compound  space group  system  method  remark  result
BAs (110) (zinc blende structure) covered by Ag (111)  -  -  r2SCAN+rVV10  this method failed its lab check  ideal work of separation 1.41 J m⁻²; work of adhesion Wad (at most 2γ_metal) 1.41 J m⁻²; angle of contact 82 deg
IrC  P6_3/mmc, No. 194  lattice fixed to that of IrB  r2SCAN meta-GGA  -  min. optical phonon freq. at Γ (imag. as negative) -839.0 cm⁻¹
BaTiTeO6  P312, No. 149  negative charge carriers (e⁻)  r2SCAN + SOC  -  thermopower at 900 K for a doping level of 1e+18 cm⁻³ -665 uV/K; thermopower at 900 K for a doping level of 1e+19 cm⁻³ -467 uV/K; thermopower at 900 K for a doping level of 1e+20 cm⁻³ -272 uV/K; thermopower at 900 K for a doping level of 1e+21 cm⁻³ -98 uV/K
CaNi9Si3  C2/m, No. 12  -  r2SCAN meta-GGA  -  interband contribution to ε2 at 3 eV 9.5; interband contribution to ε2 at 5 eV 6.1
Sr2NiRhIn4  Amm2  -  r2SCAN meta-GGA  -  principal EFG component Vzz at the Ni site -2.12 ×10²¹ V/m²; Ni quadrupolar asymmetry parameter ηQ 0.88; magnitude of the Ni quadrupole coupling constant 8.32 MHz; maximum nickel nuclear quadrupole resonance (NQR) frequency 4.67 MHz; principal EFG component Vzz at the Rh site 5.45 ×10²¹ V/m²; Rh quadrupolar asymmetry parameter ηQ 0.09
TiSn7O16  Immm, No. 71  -  r2SCAN meta-GGA  -  me* 0.28 m_e
Y3Rh2Sn  -  thin (101)-oriented layer, slab thickness of about 10 Å, surface indexed in the ordered cell  GGA-PBEsol  -  work function φ 3.36 eV
LiSc2TaN4  Fmm2, No. 42  -  r2SCAN meta-GGA  -  mean atomic volume 10.8 Å³/atom
BaLa2(Te3O8)(TeO3)2  C2/c, No. 15  -  r2SCAN meta-GGA  -  C46 7.3 GPa
Mg4Pd5Bi  P4/mmm, No. 123  -  r2SCAN meta-GGA  -  lightness (L*) 83; color coordinate a* 2; CIELAB yellow-blue coordinate b* 7; CIELAB chroma 7
Ti6O  P-31c, No. 163  -  r2SCAN meta-GGA  -  magnitude of the O quadrupole coupling constant 0.109 MHz; maximum oxygen nuclear quadrupole resonance (NQR) frequency 0.033 MHz
KCrOsO6  P312, No. 149  -  HSE06 hybrid DFT  -  computed band gap 1.22 eV
CdHg2Zn3Te6  Pmm2, No. 25  -  r2SCAN meta-GGA  -  D_calc 6.412 g/cm³; mean nearest-neighbour (NN) spacing 2.719 Å; unit cell dimension a 4.466 Å; b 4.470 Å; unit cell dimension c 19.14 Å; mean Te-site bond distance (CN = 4) 2.747 Å
Hf2Mn3Ni  R-3m  -  r2SCAN meta-GGA  -  N(EF) including spin-orbit coupling 0.65 per eV per atom; binding energy per atom relative to free atoms (SOC included) 4.64 eV atom⁻¹
Ba2Pt4InSb3  P-4m2  -  r2SCAN meta-GGA  -  average atomic basin volume of barium from Bader analysis 25.2 Å^3; average atomic basin volume of platinum from Bader analysis 25.7 Å^3; average atomic basin volume of indium from Bader analysis 19.7 Å^3; average atomic basin volume of antimony from Bader analysis 23.1 Å^3
Mg7NiSi4O16  P-1, No. 2  temperature: 300 K  r2SCAN+U  -  frequency ω at which the normalized cumulative κL of 100 nm grains reaches 50% 125 cm⁻¹; frequency ω at which the normalized cumulative κL of 100 nm grains reaches 90% 259 cm⁻¹
MgGa2GeN4  I-42m, No. 121  hole-type charge carriers  r2SCAN + SOC  -  thermopower at 300 K for a doping level of 1e+18 cm⁻³ 643 uV/K; thermopower at 300 K for a doping level of 1e+19 cm⁻³ 446 uV/K; thermopower at 300 K for a doping level of 1e+20 cm⁻³ 261 uV/K; thermopower at 300 K for a doping level of 1e+21 cm⁻³ 108 uV/K
Y3Mg2  P4/mmm, No. 123  -  r2SCAN meta-GGA  -  shear modulus 23.8 GPa; Young's modulus (Y) 60.3 GPa; negative ratio of transverse to axial strain 0.26; D_calc 3.61 g/cm³; bulk modulus (K) 42.7 GPa; AU 3.5
ordered In0.2Al0.8Sb  Imm2, No. 44  -  r2SCAN+rVV10  -  Pugh's ratio B/G 1.82; longitudinal elastic wave velocity (vl) 4.55 km/s; sound velocity vT (shear mode) 2.56 km/s; Debye-averaged speed of sound 2.85 km/s; θ_Debye 273 K; glass limit of κ_lat 0.56 W/(m K)
ScMgZnIn  Pmmm, No. 47  -  r2SCAN meta-GGA  -  C11 83.3 GPa; C12 66.2 GPa; C13 57.0 GPa; C22 128 GPa; C23 9.7 GPa; C33 121 GPa
Mg2Zn3O5  Imm2  -4.5% biaxial strain in the (001) plane  GGA-PBEsol  -  me* 0.24 m_e
ZrTaNbIr  F-43m, No. 216  -  r2SCAN meta-GGA  -  abs. cross section per particle volume (small sphere in water, 400–700 nm) 11 μm²/μm³; abs. cross section per particle volume (small sphere in water, 700–1350 nm) 3.2 μm²/μm³
RbBiGe2Cl8  P-1  -  r2SCAN+rVV10  -  principal EFG component Vzz at the Rb site -5.29 ×10²¹ V/m²; Rb quadrupolar asymmetry parameter ηQ 0.38; magnitude of the Rb quadrupole coupling constant 17.1 MHz; maximum rubidium nuclear quadrupole resonance (NQR) frequency 8.74 MHz; principal EFG component Vzz at the Bi site -17.8 ×10²¹ V/m²; Bi quadrupolar asymmetry parameter ηQ 0.78
ordered Mg0.5Zn0.5Te  I-42d, No. 122  interstitial Te (Te_i)  r2SCAN+rVV10 with HSE06 band edges  further charges may be stable  zero-phonon line (ZPL) for electron capture at q = +2 2.44 eV; E_rel (e⁻ capture at q = +2) 0.92 eV; PL peak position for radiative electron capture by the +2 charge state 1.52 eV; PL FWHM (300 K, electron capture, initial charge +2) 0.52 eV
KNaLaNbO5  P4/nmm, No. 129  Na-site Pm (PmNa), in the growth regime where the defect forms most readily  r2SCAN with HSE06 band edges  -  formation energy in the +2 charge state with the Fermi level at the valence band maximum -6.83 eV; formation energy in the +1 charge state with the Fermi level at the valence band maximum -2.67 eV; formation energy in the 0 charge state with the Fermi level at the valence band maximum 1.83 eV; formation energy in the -1 charge state with the Fermi level at the valence band maximum 7.12 eV
La6Ge3S14  P3, No. 143  hole-type charge carriers  HSE06 + SOC  -  peak τ-scaled power factor σS²/τ at 300 K 5.7 ×10¹⁰ W/(m K² s); peak τ-scaled power factor σS²/τ at 600 K 6.4 ×10¹⁰ W/(m K² s); peak τ-scaled power factor σS²/τ at 900 K 5.6 ×10¹⁰ W/(m K² s)
CrPO4  Pnma, No. 62  -  r2SCAN+U  -  computed min. direct gap 2.55 eV
(010)-oriented InGaAl2N4 surface  C2/m, No. 12  thickness t = 7.5 Å  MGGAC  -  conduction band minimum below the vacuum level 4.49 eV
largely disordered Tl3Mo on amorphous ZrO2 with 7 O/nm² between them  -  -  r2SCAN meta-GGA  a learned potential made the glass; this method failed its lab check  effective work function 4.715 eV
YNiSi3  Cmmm, No. 65  -  r2SCAN meta-GGA  -  superconducting gap Δ 0.19 meV; relative spread of SC gap values 140 %; London penetration depth λL 57 nm; superconducting coherence length 510 nm; Sommerfeld constant γ including the electron-phonon factor (1 + λ) 4.1 mJ/(K² mol of formula units); Fermi-level density of states g(EF) summed over spin 0.23 per eV per atom
4H-CdBr2 (0001) [4H polytype]/cubic K2Pt (111) interface  -  -  r2SCAN+rVV10 with HSE06 band edges  -  valence band offset ΔEv (positive if lower in K2Pt) -3.67 eV; conduction band offset ΔEc (positive if lower in K2Pt) -1.61 eV
ordered Mg0.5Cd0.5Se  R3m, No. 160  -  r2SCAN meta-GGA  -  min. optical phonon freq. at Γ (imag. as negative) 45.04 cm⁻¹; lattice thermal conductivity (κxx + κyy + κzz)/3 at 300 K 8.190 W/(m K); basal-plane (⊥ c) lattice thermal conductivity at T = 300 K 8.883 W/(m K); c-axis κ_lat at 300 K 6.806 W/(m K); κl,avg (300 K, no isotope scattering) 8.506 W/(m K)